Simulation summary

Q: What does HSE06 give for MnSrF<sub>4</sub> in Cmc2<sub>1</sub>?
A: The theoretical energy gap is 4.94 eV.

Q: What does r2SCAN give for Cu<sub>4</sub>La<sub>3</sub>Ge<sub>2</sub> in C2/m?
A: The ρλ along the worst axis is 60.1 ×10⁻¹⁶ Ω m².

Q: What does r2SCAN give for AuCoCaP in P4/nmm?
A: The magnitude of the Co quadrupole coupling constant is 19.4 MHz, the highest-frequency Co NQR line is 4.15 MHz and the quadrupole asymmetry parameter for phosphorus is 0.00.

Q: What does r2SCAN+U give for ZnCr<sub>2</sub>O<sub>9</sub>P<sub>2</sub> in Pnma?
A: The 3d orbital population per Zn atom (occupied states) is 10, the centre of gravity of the occupied Zn 3d states with respect to the top of the valence band is -6.30 eV, the 3d orbital population per Cr atom (occupied states) is 4.0, the centre of gravity of the occupied Cr 3d states with respect to the top of the valence band is -2.86 eV, the 3p orbital population per P atom (occupied states) is 1.0 and the centre of gravity of the occupied P 3p states with respect to the top of the valence band is -6.97 eV.

Task: estimate the PET-MAD-S 1.6 (machine-learned potential) result for Pt<sub>2</sub>Nb in Immm.
Answer: lowest zone-center optical phonon frequency (negative if imaginary) 100.0 1/cm

Task: estimate the r2SCAN+rVV10 result for UAgYS<sub>4</sub> in Imma.
Answer: average volume of silver atoms by Bader partitioning 23.6 Å3, average volume of yttrium atoms by Bader partitioning 14.3 Å3, average volume of uranium atoms by Bader partitioning 19.6 Å3 and average volume of sulfur atoms by Bader partitioning 29.7 Å3

Task: estimate the r2SCAN result for Sn<sub>3</sub>Ag<sub>5</sub>Sr<sub>2</sub> in Ibam.
Answer: E<sub>form</sub> -0.32 eV atom⁻¹

Q: What does HSE06 with spin–orbit coupling give for n-type conduction in ordered Cd<sub>0.25</sub>Zn<sub>0.75</sub>Se in P-43m?
A: The thermopower at 600 K for a doping level of 1e+18 cm⁻³ is -324 uV/K, the thermopower at 600 K for a doping level of 1e+19 cm⁻³ is -146 uV/K and the thermopower at 600 K for a doping level of 1e+20 cm⁻³ is -44 uV/K.

Task: estimate the r2SCAN result for HfFe5 in F-43m (at 5 GPa).
Answer: lattice parameter along the a axis 6.776 Å, volumetric mass density 9.774 g cm⁻³ and mean nearest-neighbor separation 2.527 Å

Task: estimate the r2SCAN+rVV10 with HSE06 band edges result for S on O's site in SbPO4 in P21/m (site 2e at 0.39 0.25 0.55, in the growth that favours it most) (remark: further charges may be stable).
Answer: E<sub>f</sub>(q = +1, E<sub>F</sub> = E<sub>VBM</sub>) -0.08 eV and E<sub>f</sub>(q = 0, E<sub>F</sub> = E<sub>VBM</sub>) 1.00 eV

Q: What does r2SCAN+U give for MoMgLa<sub>2</sub>O<sub>6</sub> in P2<sub>1</sub>/c?
A: The avg. spin mag. moment per Mo (own + induced) is 2 μ_B.

Task: estimate the r2SCAN+rVV10 result for a NiSi<sub>2</sub>(110)/Ir<sub>2</sub>Si(010) junction.
Answer: work of separation (WoS) 3.72 J/m^2, shortest distance across the interface 2.34 Å and Φ(NiSi<sub>2</sub>) − Φ(Ir<sub>2</sub>Si) -0.52 eV

Task: estimate the AMSET without the carriers' screening of phonons (r2SCAN's bands fitted to HSE06's, with spin-orbit coupling) result for Sn<sub>3</sub>S<sub>4</sub> in C2/m.
Answer: hole mobility at 300 K (AMSET) 76 cm²/Vs, maximum p-type power factor at 300 K from AMSET 4.2 μW/(cm K²), S (AMSET, p = 10¹⁹ cm⁻³, T = 300 K) 201 uV/K, ZT_max (p-type, T = 300 K, κ<sub>ph</sub> assumed) 0.11, AMSET hole mobility along the second-best axis at 300 K 39 cm²/Vs and Fröhlich scattering rate for holes in the pristine material at 300 K 59.7 per ps

Task: estimate the r2SCAN result for Th8Al4H11 in P-42m.
Answer: ε<sub>1</sub> at 633 nm -5.8 and imaginary part of the dielectric constant at a wavelength of 633 nm 22

Q: What does r2SCAN+rVV10 give for ReCl3 in R-3m?
A: The pressure coefficient of the band gap dE_g/dP is -175 meV/GPa, the theoretical volumetric deformation potential of the energy gap is 2.12 eV, the theoretical hydrostatic deformation potential of the lowest direct gap (dE/d ln V) is 1.69 eV and the B is 12.1 GPa.

Task: estimate the r2SCAN+rVV10 result for a FeCo(110)/WSe<sub>2</sub>(0001) junction (remark: this method failed a lab check: work of separation).
Answer: work of separation (WoS) 0.97 J/m^2

Task: estimate the r2SCAN result for ZnSr<sub>2</sub>SbO<sub>6</sub> in P2<sub>1</sub>/c.
Answer: Bader partial charge averaged over Sr sites 1.64 e, Bader partial charge averaged over Zn sites 1.48 e, Bader partial charge averaged over Sb sites 3.03 e and Bader partial charge averaged over O sites -1.30 e

Task: estimate the r2SCAN shifted to the HSE06 gap result for Na<sub>6</sub>W<sub>6</sub>O<sub>25</sub>Se<sub>2</sub> in C2.
Answer: threshold energy for direct absorption of 1 per micrometer 3.71 eV, theoretical absorption threshold measured from the band-gap energy 0.22 eV, threshold energy for direct absorption of 10 per micrometer 4.71 eV, α<sub>dir</sub>(589 nm) 0.00 per μm and ideal solar cell efficiency η (thickness L = 0.5 μm, direct absorption) 0.4 %

Task: estimate the PBEsol0+SOC result for ZnSn<sub>2</sub>PbSe<sub>3</sub>S in Cm.
Answer: mixing enthalpy with respect to Cm PbSn<sub>2</sub>ZnS<sub>4</sub> and Cm PbSn<sub>2</sub>ZnSe<sub>4</sub> 7.122 meV/atom

Task: estimate the PBEsol result for η-Sn<sub>4</sub>Au in Ccce (+5.4% shear strain between [001] and [100]).
Answer: DOS near E<sub>F</sub> (about ±0.2 eV) 0.443 states/eV per atom, strain energy per atom 8.099 meV/atom and shear component of the stress tensor 1.789 GPa

Q: What does r2SCAN+rVV10 with HSE06 band edges give for TaSi<sub>2</sub>(0001) deposited on BaSiO<sub>3</sub>(001) (remark: this method failed a lab check: a barrier's change between two metals on one substrate)?
A: The n-SBH is 1.10 eV and the p-SBH is 5.36 eV.

Q: What does PET-OMAD-S (machine-learned potential) give for ordered Ge<sub>0.375</sub>Si<sub>0.625</sub> in R3m (+1.6% uniaxial strain along [0001], other dimensions held)?
A: The lowest zone-center optical phonon frequency (negative if imaginary) is 56.16 1/cm.

Task: estimate the HSE06 with spin–orbit coupling result for n-type conduction in In<sub>2</sub>TeSe<sub>2</sub> in I4<sub>1</sub>md.
Answer: maximum PF/τ at 300 K with a Seebeck coefficient of at least 100 μV/K in magnitude 1.8 ×10¹⁰ W/(m K² s), maximum PF/τ at 600 K with a Seebeck coefficient of at least 100 μV/K in magnitude 4.9 ×10¹⁰ W/(m K² s) and maximum PF/τ at 900 K with a Seebeck coefficient of at least 100 μV/K in magnitude 20 ×10¹⁰ W/(m K² s)

Task: estimate the r2SCAN result for La2ScZn in Imm2.
Answer: elastic constant C<sub>44</sub> 16.5 GPa, elastic constant C<sub>55</sub> 33.1 GPa and elastic constant C<sub>66</sub> 30.6 GPa